{"compound": "Ba1 Cd1 Cl6 In2", "space_group": "R-3, #148", "method": "r2SCAN+rVV10", "electron effective mass [m_0]": 0.78}
{"compound": "NbMnGa", "space_group": "P63/mmc", "method": "MACE-MPA-0 (machine-learned potential)", "remark": "without LO-TO splitting", "maximum zone-center phonon frequency (no LO-TO splitting) [1/cm]": 225}